Calculated properties

| Formula | Functional | Remark | Result |
|---|---|---|---|
| orthorhombic Sr₂SnS₄(100)/cubic LaAlO₃(110) junction | r2SCAN+rVV10 with HSE06 band edges | - | valence offset (film less substrate) -0.18 eV; conduction offset (film less substrate) -1.47 eV |
| cubic SrF₂(111)/hexagonal YSF(0001) junction | r2SCAN+rVV10 with HSE06 band edges | - | valence offset (film less substrate) -3.31 eV; conduction offset (film less substrate) 2.22 eV |
| Amm2 BaTiO3(100) on I-42m Cu2CdGeTe4(001) | r2SCAN+rVV10 with HSE06 band edges | - | valence offset (film less substrate) -2.95 eV; conduction offset (film less substrate) 0.04 eV |
| tetragonal Ba₂SnO₄(001)/rock-salt NiO(100) junction | r2SCAN+rVV10 with HSE06 band edges | - | valence offset (film less substrate) -0.86 eV; conduction offset (film less substrate) -1.06 eV |
| Imm2 SrSi6N8(010) on P-1 In4Sn3O12(001) | r2SCAN+rVV10 with HSE06 band edges | - | valence offset (film less substrate) 1.96 eV; conduction offset (film less substrate) 3.62 eV |
| cubic GaP(110)/hexagonal AlN(112̄0) junction | r2SCAN+rVV10 with HSE06 band edges | - | valence offset (film less substrate) 2.16 eV; conduction offset (film less substrate) -1.27 eV |
| I-42d ZnSnP2(110) on I-42d CuInS2(110) | r2SCAN+rVV10 | not checked against measurements | valence offset (film less substrate) -0.14 eV; conduction offset (film less substrate) 0.80 eV |
| rhombohedral Ba₃Nb₂O₈(0001)/cubic GeTe(100) junction | r2SCAN+rVV10 with HSE06 band edges | - | valence offset (film less substrate) -1.81 eV; conduction offset (film less substrate) 4.09 eV |
| orthorhombic Sr₃Sn₂O₇(100)/tetragonal BaTe₃(001) junction | r2SCAN+rVV10 with HSE06 band edges | - | valence offset (film less substrate) -0.81 eV; conduction offset (film less substrate) 1.94 eV |
| monoclinic InNbO₄(010)/orthorhombic Sr₂Ge(100) junction | r2SCAN+rVV10 with HSE06 band edges | - | valence offset (film less substrate) -3.87 eV; conduction offset (film less substrate) 0.216 eV |
| tetragonal Na₃PaF₈(001)/hexagonal ZnO(112̄0) junction | r2SCAN+rVV10 with HSE06 band edges | - | valence offset (film less substrate) -3.06 eV; conduction offset (film less substrate) 0.73 eV |
| orthorhombic Sc₂Se₃(001)/cubic KBr(100) junction | r2SCAN+rVV10 with HSE06 band edges | - | valence offset (film less substrate) 2.09 eV; conduction offset (film less substrate) -2.18 eV |
| chalcopyrite CuAlTe₂(103)/tetragonal CuInSe₂(103) junction, coincidence cell 2 | hybrid DFT (HSE06) | not checked against measurements | valence offset (film less substrate) 0.38 eV; conduction offset (film less substrate) 1.75 eV |
| rhombohedral B₆P(101̄1)/cubic C(110) junction | r2SCAN+rVV10 with HSE06 band edges | - | valence offset (film less substrate) -0.643 eV; conduction offset (film less substrate) -2.75 eV |
| cubic Si(111)/hexagonal Al₅C₃N(0001) junction | r2SCAN+rVV10 with HSE06 band edges | - | valence offset (film less substrate) 0.808 eV; conduction offset (film less substrate) -0.377 eV |
| I-42m Cu2CdGeTe4(001) on P-4m2 InGaSb2(001) [zincblende (100)] | r2SCAN+rVV10 with HSE06 band edges | - | valence offset (film less substrate) -0.66 eV; conduction offset (film less substrate) -0.25 eV |
| cubic BN(110)/stannite-type Cu₂CdGeTe₄(110) junction | r2SCAN+rVV10 with HSE06 band edges | - | valence offset (film less substrate) -2.51 eV; conduction offset (film less substrate) 2.76 eV |
| P21/c NdS2(010) on Fd-3m Ge(100), fit 2 | r2SCAN+rVV10 with HSE06 band edges | 4f levels left out | valence offset (film less substrate) -0.935 eV; conduction offset (film less substrate) -0.589 eV |
| R-3 ZnPtF6(01-12) on P-1 CaGe2O5(10-1) | r2SCAN+rVV10 with HSE06 band edges | - | valence offset (film less substrate) -1.27 eV; conduction offset (film less substrate) -1.67 eV |
| tetragonal Ba₂ZnN₂(110)/rhombohedral Al₂O₃(011̄2) junction | r2SCAN+rVV10 with HSE06 band edges | - | valence offset (film less substrate) 2.98 eV; conduction offset (film less substrate) -4.03 eV |
| orthorhombic SrSi₆N₈(010)/hexagonal CdSe(112̄0) junction | r2SCAN+rVV10 with HSE06 band edges | - | valence offset (film less substrate) -0.180 eV; conduction offset (film less substrate) 2.80 eV |
| rhombohedral MgTiO₃(011̄2)/orthorhombic GdScO₃(110) junction | r2SCAN+rVV10 with HSE06 band edges | 4f levels left out | valence offset (film less substrate) -0.704 eV; conduction offset (film less substrate) -1.72 eV |
| cubic ZrO₂(111)/rhombohedral RbDyO₂(0001) junction | r2SCAN+rVV10 with HSE06 band edges | 4f levels left out | valence offset (film less substrate) -3.95 eV; conduction offset (film less substrate) -3.99 eV |
| R-3m GeSb2Te4(0001) on Fm-3m KF(100) | r2SCAN+rVV10 with HSE06 band edges | - | valence offset (film less substrate) 3.45 eV |